{"compound": "Pd6Au5Ge", "space_group": "Immm", "method": "r2SCAN", "⟨ε2^inter⟩ (800–2500 nm)": 36}